Computed values

crystal & space group & method & remark & highest zone-center phonon frequency [cm-1] \\
\hline
RhKCs$_{2}$Cl$_{6}$ & No. 225 & r²SCAN & without LO-TO splitting & 320 \\